Computed values

Q: What does DFT (r2SCAN) give for GaPtLa (#62)?
A: The unscreened plasma frequency is 2.98 eV, the root-mean-square Fermi velocity is 3.79 ×10⁵ m/s, the resistivity–mean free path product (ρλ) is 23.4 ×10⁻¹⁶ Ω m², the plasma frequency along the direction where it is lowest is 2.69 eV, the largest principal plasma frequency is 3.23 eV and the best-axis ρλ is 20.3 ×10⁻¹⁶ Ω m².

Task: estimate the DFT (r2SCAN) result for SrIr2GaSi (P4/nmm).
Answer: unscreened plasma frequency 4.03 eV, root-mean-square Fermi velocity 5.78 ×10⁵ m/s, resistivity–mean free path product (ρλ) 18.1 ×10⁻¹⁶ Ω m², plasma frequency along the direction where it is lowest 3.74 eV, largest principal plasma frequency 4.17 eV and best-axis ρλ 16.1 ×10⁻¹⁶ Ω m²

Q: What does DFT (r2SCAN) give for ZnAgBaGe<sub>2</sub> (#119)?
A: The unscreened plasma frequency is 4.50 eV, the root-mean-square Fermi velocity is 7.80 ×10⁵ m/s, the resistivity–mean free path product (ρλ) is 19.4 ×10⁻¹⁶ Ω m², the plasma frequency along the direction where it is lowest is 4.30 eV, the largest principal plasma frequency is 4.60 eV and the best-axis ρλ is 18.9 ×10⁻¹⁶ Ω m².

Task: estimate the DFT (r2SCAN) result for Mo<sub>4</sub>VTi (#12).
Answer: unscreened plasma frequency 6.41 eV, root-mean-square Fermi velocity 6.05 ×10⁵ m/s, resistivity–mean free path product (ρλ) 7.73 ×10⁻¹⁶ Ω m², plasma frequency along the direction where it is lowest 5.30 eV, largest principal plasma frequency 6.94 eV and best-axis ρλ 6.67 ×10⁻¹⁶ Ω m²